{"compound": "Ti-V-Mn compound TiV₂Mn₃", "space_group": "#123", "method": "PET-OMat-S (machine-learned potential)", "volume of the unit cell (6 atoms) [Å³]": 73.80}
{"compound": "ordered Rb₀.₅K₁.₅TeO₃", "space_group": "#143", "method": "r2SCAN+rVV10", "volume of the unit cell [Å³]": 241.1, "number of atoms in the cell": 12}
{"compound": "Ca2Au2In", "space_group": "Immm", "method": "DFT-r2SCAN", "volume of the unit cell [Å³]": 246.4, "number of formula units Z": 2}
{"compound": "Ba-Bi compound BaBi₃", "space_group": "#12", "method": "DFT-PBEsol", "volume of the unit cell [Å³]": 573.0, "number of atoms in the cell": 16, "volume per atom [Å³]": 35.81}
{"compound": "Pt-Ag-In compound Pt₂AgIn", "space_group": "#123", "method": "DFT-r2SCAN", "volume of the unit cell (4 atoms) [Å³]": 67.50}
{"compound": "Pb6S5", "space_group": "C2/m", "method": "PET-OMAD-S (machine-learned potential)", "volume of the unit cell (22 atoms) [Å³]": 588.6}
{"compound": "strontium bismuth bromide (Sr₄Bi₃Br)", "space_group": "#221", "method": "r2SCAN+rVV10", "volume of the unit cell [Å³]": 301.6, "number of atoms in the cell": 8}
{"compound": "Y-Ni-Pb compound Y₁₂Ni₆Pb", "space_group": "#204", "method": "DFT-PBEsol", "volume of the unit cell [Å³]": 889.6, "number of atoms in the cell": 38, "volume per atom [Å³]": 23.41}
{"compound": "rubidium potassium sodium bromide (Rb₃KNa₂Br₆)", "space_group": "#12", "method": "r2SCAN+rVV10", "volume of the unit cell [Å³]": 818.4, "number of atoms in the cell": 24}
{"compound": "Hf-Zr-Pd compound HfZrPd₄", "space_group": "#216", "method": "DFT-PBEsol", "volume of the unit cell [Å³]": 402.0, "number of formula units Z": 4, "volume per atom [Å³]": 16.75}
{"compound": "LaAsO₄", "space_group": "#141", "method": "DFT-r2SCAN", "volume of the unit cell (Z = 4) [Å³]": 359.7}
{"compound": "sodium bismuth tungsten oxide (NaBiW₂O₈)", "space_group": "#12", "method": "DFT-HSE06", "volume of the unit cell [Å³]": 651.7, "number of formula units Z": 4}
{"compound": "TaWSSe₃", "space_group": "#156", "method": "r2SCAN+D3(BJ)", "volume of the unit cell [Å³]": 123.8, "number of atoms in the cell": 6}
{"compound": "Sn₂(BF₄)F₃", "space_group": "#62", "method": "r2SCAN+rVV10", "volume of the unit cell [Å³]": 610.0, "number of formula units Z": 4}
{"compound": "lead chloride (PbCl₃)", "space_group": "#148", "method": "DFT-PBE", "volume of the unit cell (hexagonal axes, Z = 6) [Å³]": 752.9}
{"compound": "TiNb₃Te₂Se₄", "space_group": "#20", "method": "DFT-r2SCAN", "volume of the unit cell [Å³]": 890.8, "number of formula units Z": 4, "volume per atom [Å³]": 22.27}